| Crystal | Space group | Functional | abs. cross section per particle volume (small sphere in water, 400–700 nm) [μm²/μm³] | abs. cross section per particle volume (small sphere in water, 700–1350 nm) [μm²/μm³] |
|---|---|---|---|---|
| tetragonal Ga2Al2Sn | P4/mbm | r2SCAN | 2.6 | 0.62 |
| LaAg9Zn3 | C2/m | r2SCAN | 26 | 2.7 |
| rhombohedral Sc3Rh4Sn | R-3m | r2SCAN | 16 | 6.4 |
| orthorhombic Ca6Ag2Al | Fmmm | r2SCAN | 54 | 5.4 |